When La2RuIr3P4 (No. 115) is calculated with r²SCAN, the bare intraband plasma frequency ħω_p is 3.59 eV, the lowest principal unscreened plasma frequency is 2.24 eV, the energy of the lowest plasmon mode is 18.35 eV, the solar energy absorption of an opaque layer is 52 %, the light transmittance τv of a 10 nm layer is 30 % and the hyperbolic bandwidth is 0.00 eV.

We ran r²SCAN on Ti3CO2 (Fddd) and found that its bare intraband plasma frequency ħω_p is 3.09 eV, its lowest principal unscreened plasma frequency is 2.44 eV, its energy of the lowest plasmon mode is 11.50 eV, its Q_LSP (−ε′/ε″) at 633 nm is 0.89, its solar energy absorption of an opaque layer is 33 % and its light transmittance τv of a 10 nm layer is 37 %.

We ran r²SCAN on MgPdIn4 (No. 140) and found that its bare intraband plasma frequency ħω_p is 5.44 eV, its lowest principal unscreened plasma frequency is 4.54 eV, its energy of the lowest plasmon mode is 11.80 eV, its Q_LSP (−ε′/ε″) at 633 nm is 0.52, its solar energy absorption of an opaque layer is 26 % and its light transmittance τv of a 10 nm layer is 15 %.

When BaRh4P2 (No. 136) is calculated with r²SCAN, the bare intraband plasma frequency ħω_p is 3.93 eV, the lowest principal unscreened plasma frequency is 2.76 eV, the energy of the lowest plasmon mode is 22.45 eV, the Q_LSP (−ε′/ε″) at 633 nm is 0.26, the solar energy absorption of an opaque layer is 39 % and the light transmittance τv of a 10 nm layer is 21 %.

When alpha-MoB2 (No. 191) is calculated with r²SCAN, the bare intraband plasma frequency ħω_p is 8.41 eV, the lowest principal unscreened plasma frequency is 8.06 eV, the Q_LSP (−ε′/ε″) at 633 nm is 0.92, the solar energy absorption of an opaque layer is 22 %, the light transmittance τv of a 10 nm layer is 15 % and the hyperbolic bandwidth is 0.00 eV.

When Ca2AgAl3 (No. 194) is calculated with r²SCAN, the bare intraband plasma frequency ħω_p is 3.53 eV, the lowest principal unscreened plasma frequency is 3.01 eV, the energy of the lowest plasmon mode is 12.58 eV, the Q_LSP (−ε′/ε″) at 633 nm is 0.11, the solar energy absorption of an opaque layer is 36 % and the light transmittance τv of a 10 nm layer is 24 %.

We ran r²SCAN on CaRuGe (No. 129) and found that its bare intraband plasma frequency ħω_p is 2.21 eV, its lowest principal unscreened plasma frequency is 1.08 eV, its energy of the lowest plasmon mode is 5.97 eV, its solar energy absorption of an opaque layer is 52 %, its light transmittance τv of a 10 nm layer is 33 % and its hyperbolic bandwidth is 0.06 eV.

When Ca2AgGeSi2 (Fmmm) is calculated with r²SCAN, the bare intraband plasma frequency ħω_p is 1.96 eV, the lowest principal unscreened plasma frequency is 1.65 eV, the energy of the lowest plasmon mode is 13.29 eV, the solar energy absorption of an opaque layer is 57 %, the light transmittance τv of a 10 nm layer is 23 % and the hyperbolic bandwidth is 0.00 eV.

We ran r²SCAN+rVV10 on Sr3Y3MgS8 (No. 166) and found that its bare intraband plasma frequency ħω_p is 2.49 eV, its energy of the lowest plasmon mode is 1.10 eV, its above-plasmon transparency window width is 2.29 eV, its solar energy absorption of an opaque layer is 78 %, its light transmittance τv of a 10 nm layer is 94 % and its hyperbolic bandwidth is 0.00 eV.

When SrLaZn2 (P4/mmm) is calculated with r²SCAN, the bare intraband plasma frequency ħω_p is 3.74 eV, the lowest principal unscreened plasma frequency is 3.57 eV, the energy of the lowest plasmon mode is 11.15 eV, the Q_LSP (−ε′/ε″) at 633 nm is 0.44, the solar energy absorption of an opaque layer is 36 % and the light transmittance τv of a 10 nm layer is 30 %.

We ran r²SCAN on PdPtAgZn (P4mm) and found that its bare intraband plasma frequency ħω_p is 7.09 eV, its lowest principal unscreened plasma frequency is 7.01 eV, its Q_LSP (−ε′/ε″) at 633 nm is 0.40, its solar energy absorption of an opaque layer is 34 %, its light transmittance τv of a 10 nm layer is 29 % and its hyperbolic bandwidth is 0.00 eV.

When NiAsTe (No. 14) is calculated with r²SCAN, the bare intraband plasma frequency ħω_p is 4.18 eV, the lowest principal unscreened plasma frequency is 3.39 eV, the energy of the lowest plasmon mode is 6.20 eV, the solar energy absorption of an opaque layer is 42 %, the light transmittance τv of a 10 nm layer is 18 % and the hyperbolic bandwidth is 0.00 eV.

We ran r²SCAN on BaPtAl (Pnma) and found that its bare intraband plasma frequency ħω_p is 2.95 eV, its lowest principal unscreened plasma frequency is 2.39 eV, its energy of the lowest plasmon mode is 9.86 eV, its Q_LSP (−ε′/ε″) at 633 nm is 0.40, its solar energy absorption of an opaque layer is 41 % and its light transmittance τv of a 10 nm layer is 34 %.

When Sr4PtZn3 (No. 25) is calculated with r²SCAN, the bare intraband plasma frequency ħω_p is 3.45 eV, the lowest principal unscreened plasma frequency is 2.27 eV, the energy of the lowest plasmon mode is 7.09 eV, the Q_LSP (−ε′/ε″) at 633 nm is 0.84, the solar energy absorption of an opaque layer is 36 % and the light transmittance τv of a 10 nm layer is 47 %.

We ran r²SCAN on AcAg2 (No. 191) and found that its bare intraband plasma frequency ħω_p is 5.08 eV, its lowest principal unscreened plasma frequency is 3.98 eV, its energy of the lowest plasmon mode is 11.10 eV, its Q_LSP (−ε′/ε″) at 633 nm is 1.8, its solar energy absorption of an opaque layer is 28 % and its light transmittance τv of a 10 nm layer is 46 %.

We ran r²SCAN on VW4Al (No. 12) and found that its bare intraband plasma frequency ħω_p is 3.88 eV, its lowest principal unscreened plasma frequency is 3.41 eV, its energy of the lowest plasmon mode is 23.01 eV, its solar energy absorption of an opaque layer is 43 %, its light transmittance τv of a 10 nm layer is 16 % and its hyperbolic bandwidth is 0.00 eV.

We ran r²SCAN on Ac3Pt4Si2 (C2/m) and found that its bare intraband plasma frequency ħω_p is 3.22 eV, its lowest principal unscreened plasma frequency is 2.24 eV, its energy of the lowest plasmon mode is 12.60 eV, its Q_LSP (−ε′/ε″) at 633 nm is 0.47, its solar energy absorption of an opaque layer is 43 % and its light transmittance τv of a 10 nm layer is 36 %.

When Sc2BiTe (No. 57) is calculated with r²SCAN+rVV10, the bare intraband plasma frequency ħω_p is 3.00 eV, the lowest principal unscreened plasma frequency is 2.61 eV, the energy of the lowest plasmon mode is 16.24 eV, the solar energy absorption of an opaque layer is 61 %, the light transmittance τv of a 10 nm layer is 36 % and the hyperbolic bandwidth is 0.00 eV.

When AgSn2 (No. 139) is calculated with r²SCAN, the bare intraband plasma frequency ħω_p is 7.96 eV, the lowest principal unscreened plasma frequency is 6.57 eV, the energy of the lowest plasmon mode is 12.77 eV, the Q_LSP (−ε′/ε″) at 633 nm is 1.2, the solar energy absorption of an opaque layer is 19 % and the light transmittance τv of a 10 nm layer is 14 %.

We ran r²SCAN on Fe3Rh2Pd (P4/mmm) and found that its bare intraband plasma frequency ħω_p is 5.64 eV, its solar energy absorption of an opaque layer is 39 %, its light transmittance τv of a 10 nm layer is 19 %, its hyperbolic bandwidth is 0.00 eV and its average interband dielectric loss factor ε″ over the 800–2500 nm band is 28.

We ran r²SCAN on LuNiH4 (No. 63) and found that its bare intraband plasma frequency ħω_p is 4.12 eV, its lowest principal unscreened plasma frequency is 3.15 eV, its energy of the lowest plasmon mode is 17.71 eV, its solar energy absorption of an opaque layer is 57 %, its light transmittance τv of a 10 nm layer is 55 % and its hyperbolic bandwidth is 0.00 eV.

When Pd6PtAg (No. 123) is calculated with r²SCAN, the bare intraband plasma frequency ħω_p is 5.05 eV, the lowest principal unscreened plasma frequency is 4.40 eV, the energy of the lowest plasmon mode is 23.56 eV, the Q_LSP (−ε′/ε″) at 633 nm is 0.81, the solar energy absorption of an opaque layer is 27 % and the light transmittance τv of a 10 nm layer is 23 %.

We ran r²SCAN on TiCrGeC (No. 164) and found that its bare intraband plasma frequency ħω_p is 3.33 eV, its lowest principal unscreened plasma frequency is 2.11 eV, its energy of the lowest plasmon mode is 20.22 eV, its solar energy absorption of an opaque layer is 46 %, its light transmittance τv of a 10 nm layer is 22 % and its hyperbolic bandwidth is 0.00 eV.

When Y8GeSe3S3 (R-3m) is calculated with r²SCAN, the bare intraband plasma frequency ħω_p is 2.47 eV, the lowest principal unscreened plasma frequency is 2.02 eV, the energy of the lowest plasmon mode is 16.64 eV, the Q_LSP (−ε′/ε″) at 633 nm is 0.25, the solar energy absorption of an opaque layer is 50 % and the light transmittance τv of a 10 nm layer is 56 %.